Computed values

compound  symmetry  system  functional  result  observed
KCoO2  I-42d  double counting: following, kelvin: 600  PBEsol+DMFT at 600 K  DMFT magnetic-ion character of the band-edge states (lesser of the two edge values, 0 if there is no gap or a broad band defines it) 79 %  -
ordered PtGa1.5Al0.5  Pn-3m, no. 224  -  r2SCAN+rVV10  magnetic moment per atom 0.00 Bohr magnetons per atom  -
NaTlCrCl4  Pmmm, no. 47  -  r2SCAN  volume 31.8 Å3/atom  -
LaPd2  P6/mmm, no. 191  cell parameters taken from LaCu2  r2SCAN  mean nearest-neighbour distance 2.704 Å; Pd-site bond length averaged over the 3 nearest neighbours 2.484 Å  -
MgTcSb  P4/nmm, no. 129  -  a learned potential, Reuss's bound at 300 K, on a structure that the potential relaxed and DFT didn't  Reuss bulk modulus at 300 K from a machine-learning interatomic potential 92.5 GPa  -
Ag2CuSn  I-4m2  -  r2SCAN  lowest Γ-point phonon frequency excluding acoustic modes (imaginary reported as negative) 83.38 1/cm  -
rock-salt HfC  Fm-3m, no. 225  -  PBEsol  density ρ 12.96 g cm⁻³; mean nearest-neighbour distance 2.303 Å; unit-cell parameter a 4.605 Å; Hf-site bond length averaged over the 6 nearest neighbours 2.303 Å  density = 12.6 g/cm³ (theoretical density), a = 4.639 Å (NaCl type)
cubic elpasolite Cs2KYF6  -  -  r2SCAN  density ρ 4.01 g cm⁻³; energy above the convex hull of competing phases -20 meV atom⁻¹; cohesive energy of the solid 4.76 eV/atom  -
LiZnSb  P4/nmm, no. 129  -  SevenNet-0 (machine-learned potential)  G_Hill 7.23 GPa; Hill-averaged Young's modulus 20.24 GPa; C11 50.98 GPa; C12 21.88 GPa; C13 26.59 GPa; C33 51.66 GPa  -
BaSrBiTaO6  P2_1, no. 4  -  HSE06  volume 15.4 Å3/atom  -
Al2Ga2N2PAs  Pm, no. 6  (3+3) SL  PBEsol  DOS near EF (about ±0.4 eV) 0.106 states/eV per atom  -
GaAlTeO6  P4_2nm, no. 102  -  HSE06  volume 9.9 Å3/atom  -